Simulation summary

Formula  Symmetry  Functional  Result
RbKAgAs  No. 11  PBEsol+D3  unit cell volume 235.7 Å³; number of formula units Z 2
CuHgAlTe3  C2221  r2SCAN+rVV10  unit cell volume (24 atoms) 705.4 Å³
ScRh₃Al₂  No. 164  r2SCAN  unit cell volume (12 atoms) 171.0 Å³
SrPbMgH6  P3m1  LDA  unit cell volume (9 atoms) 102.8 Å³